{"compound": "skutterudite cobalt triarsenide", "method": "r²SCAN", "nearest-neighbour Co–As distance [Å]": 2.33}
{"compound": "Na2Li2B2O5", "space_group": "Cmcm", "method": "r²SCAN", "nearest-neighbour B–O distance [Å]": 1.35, "nearest-neighbour Li–O distance [Å]": 1.88, "nearest-neighbour Na–O distance [Å]": 2.31}
{"compound": "Ba3Gd4O9", "space_group": "R3", "method": "r²SCAN", "nearest-neighbour Gd–O distance [Å]": 2.23, "nearest-neighbour Ba–O distance [Å]": 2.63}
{"compound": "Na2SrZnSb2", "space_group": "Pmc21", "method": "r2SCAN+rVV10", "nearest-neighbour Zn–Sb distance [Å]": 2.76, "nearest-neighbour Na–Sb distance [Å]": 3.05, "nearest-neighbour Sr–Sb distance [Å]": 3.27}
{"compound": "Ba3CuTe2O9", "space_group": "P-3m1", "method": "r²SCAN", "nearest-neighbour Te–O distance [Å]": 1.94, "nearest-neighbour Cu–O distance [Å]": 2.17, "nearest-neighbour Ba–O distance [Å]": 2.92}
{"compound": "alpha-calcium borohydride", "space_group": "Fddd", "method": "r²SCAN", "nearest-neighbour B–H distance [Å]": 1.21, "nearest-neighbour Ca–H distance [Å]": 2.31}
{"compound": "Li2ScSbO", "space_group": "P4/mmm", "method": "r²SCAN", "nearest-neighbour Li–O distance [Å]": 2.10, "nearest-neighbour Sc–O distance [Å]": 2.12, "nearest-neighbour Sc–Sb distance [Å]": 2.96}
{"compound": "Mo2Fe3B2", "space_group": "Cmmm", "method": "r²SCAN", "distance between nearest boron atoms [Å]": 1.81, "nearest-neighbour Mo–B distance [Å]": 2.28, "nearest-neighbour Fe–B distance [Å]": 2.34, "distance between nearest iron atoms [Å]": 2.53}
{"compound": "RbNiVS3", "space_group": "P21/m", "method": "r²SCAN", "nearest-neighbour Ni–S distance [Å]": 2.20, "nearest-neighbour V–S distance [Å]": 2.38, "nearest-neighbour Rb–S distance [Å]": 3.25}
{"compound": "NaAgAs2O6", "space_group": "C2/c", "method": "r²SCAN", "nearest-neighbour As–O distance [Å]": 1.64, "nearest-neighbour Ag–O distance [Å]": 2.31, "nearest-neighbour Na–O distance [Å]": 2.31}
{"compound": "Mg3PtAg2", "space_group": "P4/mmm", "method": "r²SCAN", "nearest-neighbour Mg–Pt distance [Å]": 2.73, "nearest-neighbour Mg–Ag distance [Å]": 2.86}
{"compound": "TiTa3", "space_group": "Fm-3m", "method": "r²SCAN", "distance between nearest tantalum atoms [Å]": 2.85, "nearest-neighbour Ti–Ta distance [Å]": 2.85}
{"compound": "Ba2Nb15O32", "space_group": "R-3", "method": "r²SCAN", "nearest-neighbour Nb–O distance [Å]": 1.89, "nearest-neighbour Ba–O distance [Å]": 2.94}
{"compound": "C6H20BGaO", "space_group": "P-1", "method": "r2SCAN+rVV10", "nearest-neighbour H–C distance [Å]": 1.09, "nearest-neighbour H–B distance [Å]": 1.20, "nearest-neighbour C–O distance [Å]": 1.45, "nearest-neighbour Ga–H distance [Å]": 1.83}
{"compound": "La5AuS4", "space_group": "C2/m", "method": "r2SCAN+rVV10", "nearest-neighbour La–S distance [Å]": 2.92, "nearest-neighbour La–Au distance [Å]": 3.04}
{"compound": "BaNiGe", "space_group": "Pnma", "method": "r²SCAN", "nearest-neighbour Ni–Ge distance [Å]": 2.30, "nearest-neighbour Ba–Ni distance [Å]": 3.14}